Computed values

Formula; Symmetry; Case; Method; Remark; Result
CaScAu2Ga2; P-3m1; -; DFT-r2SCAN; -; bulk elastic modulus 78 GPa
RbPtO6Cl; P312; under uniaxial strain of +1% in the [0001] direction, other dimensions fixed; DFT-PBEsol; -; static relative permittivity 9.3
F-43m InP(110) on Pnma Sr3SiO(001), fit 2; -; -; r2SCAN+rVV10; -; "work of separation 1.33 J/m2; shortest interatomic distance across the interface 2.54 angstrom"
Bi2Sn2O7; Cc; -; DFT-r2SCAN; -; "electron DOS effective mass 0.43 mₑ; electron effective density of states (Nc) at 300 K 7.1e+18 cm^-3; energy of the next conduction band above the lowest one 0.36 eV; mh 13 mₑ; m*_DOS,h 13 mₑ; effective density of states at the valence band edge at 300 K 1.2e+21 cm^-3"
Tl2IBr3; Ibam; -; r2SCAN+rVV10; -; "average Bader charge of Tl 0.69 e; average Bader charge of I 0.15 e; average Bader charge of Br -0.51 e"
Ti2MoCu; P4/mmm; -; DFT-r2SCAN; -; bulk elastic modulus 152 GPa
Hg2MoO3(SeO3); Pbcm; -; DFT-r2SCAN; -; "c-axis hole mass mh,c 1.9 mₑ; effective hole mass parallel to a 2.7 mₑ; hole effective mass along [010] 3.4 mₑ"
LaNiGe3; I4mm; -; DFT-r2SCAN; -; DOS at the Fermi level 0.22 per eV per atom
NbIrGe; P-6m2; -; vdW-DF-cx; -; theoretical band gap Eg 0.00 eV
SrCaY2F10; I4/mmm; -; r2SCAN+rVV10; -; "volumetric mass density 4.42 g/cc; atomization energy per atom 5.93 eV per atom"
Sr3CuAg2As3; R32; under 4 GPa pressure; DFT-HSE06; -; DOS near EF (about ±0.2 eV) 0.059 states/eV per atom
Bi2Se3; C2/m; N-on-Se substitution, 4i site at (0.17, 0, 0.14); r2SCAN+rVV10 with HSE06 band edges; -; "ε(+/-) − Ev 0.50 eV; Ec − ε(+/-) 0.35 eV"
Ag2SnSe3; Imm2; Sr-on-Ag substitution; r2SCAN+rVV10 with HSE06 band edges; -; "ε(+/0) − Ev 0.05 eV; Ec − ε(+/0) 0.06 eV"
K2LaSmS4; P2/m; -; r2SCAN+rVV10; -; mean atomic volume 27.6 Å3/atom
K2SrUSe4; P2/m; -; r2SCAN+rVV10 shifted to the HSE06 gap; -; "589 nm refractive index for polarization 34° off the c-axis 2.07; index of refraction at 16° to the a-axis for a wavelength of 589 nm 2.24; RI at 589 nm (along b) 2.26"
RbCdBr3; Pnma; n-type conduction; r2SCAN + spin-orbit coupling; -; "300 K Seebeck coefficient when doped to 1e+18 carriers per cubic centimeter -361 μV/K; 300 K Seebeck coefficient when doped to 1e+19 carriers per cubic centimeter -175 μV/K; 300 K Seebeck coefficient when doped to 1e+20 carriers per cubic centimeter -52 μV/K"
Ag2SnSiTe4(001) surface; Fmm2; outermost layer a half-occupied layer of Ag, subsurface 2 Te, from the bulk band edges; DFT-HSE06; -; conduction band minimum below the vacuum level 4.25 eV
TaNTe; R-3m; -; vdW-DF-cx; -; DOS near EF (about ±0.2 eV) 0.304 states/eV per atom
K (110) on a CeO2 (111) substrate; -; -; r2SCAN+rVV10; -; interface distance d_int 1.64 angstrom
wurtzite-derived Mg2PN3; -; -; strained cells' levels (r2SCAN, without spin-orbit coupling); -; DP constant for holes 2.7 eV
KZn4Sb3O12; R3; -; DFT-r2SCAN; -; "B/G 2.44; longitudinal sound velocity vL 5.89 km s⁻¹; transverse sound velocity 3.03 km s⁻¹; Debye velocity 3.40 km s⁻¹; TD 435 K; glass limit of κ_lat 1.2 W/mK"
Mg3MoN3; Cmcm; -; DFT-r2SCAN; -; "elastic stiffness constant C11 259 GPa; elastic stiffness constant C12 89.7 GPa; elastic stiffness constant C13 95.7 GPa; elastic stiffness constant C22 55.1 GPa; elastic stiffness constant C23 41.5 GPa; elastic stiffness constant C33 201 GPa"
Y2VO4(PO4); I-4m2; -; DFT-r2SCAN; -; "B/G 2.51; longitudinal sound velocity vL 7.17 km s⁻¹; transverse sound velocity 3.66 km s⁻¹; Debye velocity 4.10 km s⁻¹; TD 523 K; glass limit of κ_lat 1.5 W/mK"
SrCu2GeS4; P3_221; Mg-on-Cu substitution, under the most favorable growth conditions for the defect; r2SCAN with HSE06 band edges; further charges may be stable; "charge-state +1 formation energy (EF at the VB maximum) -0.10 eV; charge-state -1 formation energy (EF at the VB maximum) 3.64 eV"